First-principles data

[GGA-PBEsol] sodium hexafluoroindate [Fm3̄m, no. 225]: cell volume = 605.5 Å³, number of formula units Z = 4
[r²SCAN] silver tellurate [C2/c, no. 15]: cell volume = 1147 Å³, number of formula units Z = 12, volume per atom = 13.65 Å³
[r²SCAN] MgBe2H6 [I-42d]: cell volume = 371.5 Å³, number of atoms in the cell = 36, volume per atom = 10.32 Å³
[r2SCAN+D4] GaGe₂As₃ [R3m, no. 160]: cell volume (hexagonal axes) = 411.1 Å³, number of atoms in the cell = 18
[r2SCAN+rVV10] Cs8Pb3Sn2S4 [P1]: cell volume = 718.6 Å³, number of formula units Z = 1, volume per atom = 42.27 Å³
[r²SCAN] Mn3Zn2Ge5 [Cmcm]: cell volume = 717.2 Å³, number of formula units Z = 4
[r2SCAN+rVV10] scandium monoboride [Cmcm, no. 63]: cell volume (8 atoms) = 106.7 Å³
[r²SCAN] Nb6WRh [I4/mmm]: cell volume = 274.5 Å³, number of formula units Z = 2
[PET-OMat-S (machine-learned potential)] Ti₃Ta₅C₄ [P3m1, no. 156]: cell volume (Z = 1) = 162.1 Å³
[r²SCAN] InMo₃O₆ [P1, no. 1]: cell volume = 151.6 Å³, number of formula units Z = 1, volume per atom = 15.16 Å³
[PBEsol+D3(BJ)] ordered In₀.₅Ga₀.₅Te [R3m, no. 160]: cell volume (hexagonal axes, 12 atoms) = 369.7 Å³
[HSE12] Y₃AuCu₂ [P4/mmm, no. 123]: cell volume = 132.2 Å³, number of atoms in the cell = 6, volume per atom = 22.04 Å³